r2SCAN+rVV10 gives BiIn3Te6 [#62] a net magnetic moment of 0.00 μB/formula unit.
DFT (PBE) predicts that Hf2TiSe6 [#71] (remark: another spin order may be lower) has a net magnetic moment of 0.66 μB/formula unit.
r2SCAN meta-GGA predicts that CaZn2 [#74] has a net magnetic moment of 0.00 μB/formula unit.
rev-vdW-DF2 gives GeSi15F64 [P-43m] a net magnetic moment of 0.00 μB/formula unit.
DFT-LDA gives Y2FeAu [P4/mmm] (remark: doubtful) a net magnetic moment of 0.00 μB/formula unit.
r2SCAN meta-GGA predicts that KCuCo2Se3 [#69] has a net magnetic moment of 0.00 μB/formula unit.
DFT (PBEsol) gives Hg2Mn6S7Se [#156] (remark: not the ground state) a net magnetic moment of 29.69 μB/formula unit.
r2SCAN+rVV10 predicts that YSiTe3 [#14] has a net magnetic moment of 0.00 μB/formula unit.
r2SCAN+rVV10 predicts that La4BiO4I [#123] has a net magnetic moment of 0.00 μB/formula unit.
r2SCAN+rVV10 gives TiVSe2I2 [#44] a net magnetic moment of 3.0 μB/formula unit.
r2SCAN meta-GGA gives Zn4CoMnGe3Te9 [#8] a net magnetic moment of 0.00 μB/formula unit.
r2SCAN meta-GGA gives MoMnPt2 [#123] a net magnetic moment of 0.00 μB/formula unit.
r2SCAN meta-GGA predicts that KNaTi2O5 [Cmme] has a net magnetic moment of 0.00 μB/formula unit.
r2SCAN meta-GGA predicts that BaZr2Ru3PtAl2 [#129] has a net magnetic moment of 0.00 μB/formula unit.
PBE+U gives Gd6PtAg12Al4 [#229] (remark: another spin order may be lower) a net magnetic moment of 45.49 μB/formula unit.
HSE12s gives MnPdP [#189] (remark: not the ground state) a net magnetic moment of 4.12 μB/formula unit.
r2SCAN meta-GGA predicts that Heusler Ni2FeAl has a net magnetic moment of 3.8 μB/formula unit.
r2SCAN meta-GGA predicts that Ba2FeTaO6 [R-3m] has a net magnetic moment of 0.00 μB/formula unit.
r2SCAN+rVV10 gives MnPtCu2 [#139] a net magnetic moment of 4.34 μB/formula unit.
r2SCAN+rVV10 predicts that Li3Al3SiTe4Se4 [P2] has a net magnetic moment of 0.00 μB/formula unit.
r2SCAN meta-GGA gives LiCrTaO6 [P-421m] a net magnetic moment of 0.00 μB/formula unit.
r2SCAN meta-GGA predicts that CdZnSi2O6 [#14] has a net magnetic moment of 0.00 μB/formula unit.
HISS gives PtV2Te6 [#12] (remark: other calculations of this phase find no net moment) a net magnetic moment of 3.61 μB/formula unit.
r2SCAN+rVV10 predicts that Cs2BaCdSb2 [#26] has a net magnetic moment of 0.00 μB/formula unit.